Computed values

PET-MAD-S 1.6 (machine-learned potential) gives NbSn2 in I4/mmm a unit-cell volume of 123.9 Å³, a number of formula units Z of 2 and a volume per atom of 20.65 Å³.

PBEsol gives HfWSi in Fmmm a unit cell volume of 380.0 Å³ and a number of formula units Z of 8.

PBEsol gives GaAl2NAs2 in Imm2 a unit cell volume of 216.8 Å³, a number of formula units Z of 2 and a volume per atom of 18.06 Å³.

r²SCAN+rVV10 gives K2NaH2IO6·4H2O in P-1 a unit cell volume (Z = 2) of 478.6 Å³ and a volume per atom of 9.970 Å³.

r2SCAN predicts that FeAl6Si2 in P-62m has a unit-cell volume (Z = 1) of 136.5 Å³.

optB86b-vdW predicts that Mg2CoAl3 in P6_3/mmc has a volume of the conventional unit cell (12 atoms) of 193.5 Å³.

MACE-MPA-0 (machine-learned potential) predicts that Zn2InPN4 in I-4 has a unit cell volume (Z = 2) of 191.1 Å³.

PBEsol predicts that white tin (elemental tin) has a cell volume V of 107.5 Å³, a number of atoms in the cell of 4 and a volume per atom of 26.88 Å³.

MACE-MPA-0 (machine-learned potential) predicts that AlGa3N2Sb2 in Cm has a volume of the unit cell (16 atoms) of 305.1 Å³ and a volume per atom of 19.07 Å³.

r2SCAN predicts that Ga2SiSe in Aem2 has a unit cell volume of 742.2 Å³ and a number of formula units Z of 8.

PET-OMat-S (machine-learned potential) gives Nb3CrAl2Si2 in P3m1 a unit-cell volume of 136.1 Å³, a number of atoms in the cell of 8 and a volume per atom of 17.02 Å³.

LDA predicts that CdBr2 in R-3m has a unit-cell volume (hexagonal axes, 18 atoms) of 478.6 Å³ and a volume per atom of 26.59 Å³.